First-principles data

Ni2O(SO4) [#12], at 300 K; r2SCAN+U; force from third-order IFCs as % of that from second-order IFCs at classical thermal displacements: 14
amorphous Al71Ti29 oxide; r2SCAN+rVV10 (remark: a learned potential made the glass); dielectric constant (electronic part): 3.62; ε(0): 13.8
Hf2TiIn [#123]; r2SCAN; CIELAB lightness: 80; a* value: 1; CIELAB b* (+ yellow, − blue): 5; chroma C*: 5
Cs2NaTlF6 [#225]; B3LYP; minimum optical phonon frequency ω_min at the Γ point (imaginary modes negative): 66.06 cm⁻¹
Ga2SnBi2 [#127]; r2SCAN+rVV10; unscreened Drude plasma energy: 6.78 eV; lowest bare plasma energy over all polarisations: 6.21 eV; first (lowest) plasmon energy: 13.45 eV; negative of the ratio of the real to the imaginary part of the permittivity at 633 nm: 1.1; absorptance averaged over the solar spectrum in the opaque limit: 19 %; fraction of daylight transmitted by a 10-nm-thick film: 12 %
Fm-3m Cu(100) on P42/mnm NiF2(100); r2SCAN+rVV10 with HSE06 band edges (remark: this method failed a lab check: a barrier's change between two metals on one substrate); Schottky barrier height for electrons: 2.43 eV; Schottky barrier height for holes: 3.56 eV
CdZnS2 [#122], at 300 K; r2SCAN; force from third-order IFCs as % of that from second-order IFCs at classical thermal displacements: 22; percent of heat-carrying phonon scattering due to four-phonon processes: 20; percentage of lattice thermal conductivity from wave-like tunnelling: 1
SrMg3SiN4 [I41/a], Al on Si's site; HSE06 (remark: further charges may be stable); E(-/0) - E_VBM: 0.35 eV; E_CBM - E(-/0): 3.42 eV
CaAuAs [#187], +4.5% uniaxial strain along [1-100], other dimensions held; PBEsol; minimum optical phonon frequency ω_min at the Γ point (imaginary modes negative): 34.70 cm⁻¹
K2CuP2O7 [P-421m]; r2SCAN+U; computed Eg^dir: 2.32 eV
Cs3NaHg2F9 [P-3m1]; r2SCAN; magnetization: 0.042 T; P(EF): -100 %
Mn2RhS4 [#74]; r2SCAN; formation energy: -0.85 eV per atom
C14H8Cl4N2OS [#2]; r2SCAN+rVV10; Bader partial charge averaged over C sites: 0.23 e; Bader partial charge averaged over H sites: 0.19 e; Bader partial charge averaged over O sites: -1.19 e; Bader partial charge averaged over N sites: -1.32 e; Bader partial charge averaged over S sites: 0.02 e; Bader partial charge averaged over Cl sites: -0.23 e
LuV2O6 [P-1]; r2SCAN+U; E_hull: 65 meV atom⁻¹; D_calc: 5.89 g/cm^3
CrFe2Pd [#225]; PET-OMat-S (machine-learned potential) (remark: not the ground state); minimum optical phonon frequency ω_min at the Γ point (imaginary modes negative): 117.9 cm⁻¹
CaCl2-type calcium dibromide [#58]; r2SCAN+rVV10; vibrational Helmholtz free energy at 50 K: 21 meV atom⁻¹; vibrational Helmholtz free energy at 100 K: 13 meV atom⁻¹; vibrational Helmholtz free energy at 200 K: -15 meV atom⁻¹; vibrational Helmholtz free energy at 298 K: -55 meV atom⁻¹; vibrational Helmholtz free energy at 600 K: -221 meV atom⁻¹; vibrational Helmholtz free energy at 1000 K: -502 meV atom⁻¹
hexagonal InN(11-20) on top of hexagonal InGaO3(11-20); r2SCAN+rVV10 with HSE06 band edges; valence-band edge of InN above that of InGaO3: 1.36 eV; conduction-band edge of InN above that of InGaO3: -1.25 eV
anti-Th3P4-type Gd4Sb3; r2SCAN+rVV10 (remark: metallic, and in good metals electrons carry most of the heat); K/μ: 1.86; longitudinal speed of sound: 3.79 km s⁻¹; transverse sound velocity: 2.12 km s⁻¹; average acoustic velocity: 2.36 km s⁻¹; Debye temperature (ΘD): 230 K; κph,min: 0.48 W m⁻¹ K⁻¹
ε-tellurium(IV) iodide; vdW-DF3-opt2; formation energy: -0.09 eV per atom [expt.: TeI4 (phase not stated): formation enthalpy = -42 kJ/mol (298 K, e.m.f. of galvanic cells)]
ScTi2ZnN [P4/mmm]; r2SCAN; CIELAB lightness: 76; a* value: -2; CIELAB b* (+ yellow, − blue): -1; chroma C*: 2
Ca2SnI6 [P-31m]; HSE06; computed band gap Eg: 3.46 eV
cubic InSb(110) on trigonal ZrSe2(0001); r2SCAN+rVV10; work per unit area to separate the interface into two free surfaces: 0.223 J/m2; closest atomic contact across the interface: 3.27 angstrom; dipole potential step across the interface: -0.512 eV
FePd5As [#123]; r2SCAN; maximum local moment m_max: 3.66 Bohr magnetons; magnetization: 0.00 T; absolute spin polarisation at the Fermi level: 0.00 %; energy of the lowest non-ferromagnetic order relative to the ferromagnetic state: -42 meV per magnetic atom
NbMnNi [#74]; r2SCAN; principal component of the electric field gradient at the niobium site: 2.03 ×10²¹ V/m²; EFG asymmetry (Nb): 0.30; Nb quadrupolar coupling constant CQ (absolute value): 15.7 MHz; highest-frequency Nb NQR line: 2.60 MHz; principal component of the electric field gradient at the manganese site: -0.93 ×10²¹ V/m²; EFG asymmetry (Mn): 0.65